r2SCAN meta-GGA run on ScNbFeAl3 (space group R3m) finished: magnetic moment = 3.76 μB per formula unit
r2SCAN+rVV10 run on tetragonal Cs3IrBr7 (space group No. 127) finished: net moment per formula unit = 0.00 μB
r2SCAN+U run on monoclinic Ti3W2O10 (space group No. 14) finished: net magnetic moment = 0.00 μB/formula unit
r2SCAN+rVV10 run on cubic Cu2S (space group No. 225) finished: magnetic moment = 0.00 μB per formula unit
LAK run on monoclinic PtPdNi2 (space group No. 12) (remark: another spin order may be lower) finished: M_tot = 2.35 μB per formula unit
r2SCAN meta-GGA run on YOsIrB2 (space group C2/c) finished: magnetic moment per formula unit = 0.00 μB
r2SCAN+rVV10 run on LaPu2I6 (space group C2/m) finished: total spin moment per formula unit = 12.17 μB
r2SCAN meta-GGA run on HfNiAu (space group I4mm) finished: net moment per formula unit = 0.00 μB